{"formula": "Tl2SrUS4", "sg": "No. 10", "xc": "r²SCAN+rVV10 shifted to the HSE06 gap", "calculated absorption onset relative to the band gap [eV]": 0.70, "energy at which direct absorption first reaches 10 per micrometre [eV]": 3.25, "direct-transition absorption coefficient α(589 nm) [per μm]": 0.00, "theoretical maximum power conversion efficiency of a 0.5 μm thick solar cell from direct absorption [%]": 6.4}
{"formula": "LiPb2YSe4", "sg": "P2/m", "xc": "r²SCAN+rVV10 shifted to the HSE06 gap", "calculated absorption onset relative to the band gap [eV]": 0.82, "energy at which direct absorption first reaches 10 per micrometre [eV]": 2.81, "direct-transition absorption coefficient α(589 nm) [per μm]": 0.35, "theoretical maximum power conversion efficiency of a 0.5 μm thick solar cell from direct absorption [%]": 12.8}
{"formula": "SrMnRhO6", "sg": "No. 149", "xc": "r²SCAN shifted to the HSE06 gap", "calculated absorption onset relative to the band gap [eV]": 0.43, "energy at which direct absorption first reaches 10 per micrometre [eV]": 1.57, "direct-transition absorption coefficient α(589 nm) [per μm]": 34, "theoretical maximum power conversion efficiency of a 0.5 μm thick solar cell from direct absorption [%]": 20.1}
{"formula": "Li2PbTiCl8", "sg": "P-1", "xc": "r²SCAN+rVV10 shifted to the HSE06 gap", "calculated absorption onset relative to the band gap [eV]": 0.02, "energy at which direct absorption first reaches 10 per micrometre [eV]": 2.56, "direct-transition absorption coefficient α(589 nm) [per μm]": 0.00, "theoretical maximum power conversion efficiency of a 0.5 μm thick solar cell from direct absorption [%]": 11.7}